DFT results

With r2SCAN+rVV10, we obtain for InF (indium monofluoride) [Pnma] a CIE L* of 62, a redness (a*) of 1, a color parameter b* of -6 and a C*_ab of 6.

With r2SCAN, we obtain for SrAuZn intermetallic [C2/m] a CIE L* of 80, a redness (a*) of -1, a color parameter b* of -5 and a C*_ab of 5.

With r2SCAN, we obtain for PtSbAs [P21/c] a CIE L* of 78, a redness (a*) of 0.00, a color parameter b* of -2 and a C*_ab of 2.

With r2SCAN, we obtain for In4Ga5Sn intermetallic [P4/nmm] a CIE L* of 93, a redness (a*) of 0.00, a color parameter b* of 1 and a C*_ab of 1.

With r2SCAN, we obtain for MgGa4Al intermetallic [P6/mmm] a CIE L* of 96, a redness (a*) of -1, a color parameter b* of 3 and a C*_ab of 3.

Calculations on the calcium palladium silicide Ca3Pd4Si2 [C2/m] with r2SCAN yield a CIE L* of 78, a redness (a*) of 1, a color parameter b* of 5 and a C*_ab of 5.

Calculations on Mg2AgAu intermetallic [P4/mmm] with r2SCAN yield a CIE L* of 93, a redness (a*) of 2, a color parameter b* of 3 and a C*_ab of 3.

With r2SCAN, we obtain for Ti2MoPt intermetallic [P4/mmm] a CIE L* of 83, a redness (a*) of 3, a color parameter b* of 5 and a C*_ab of 5.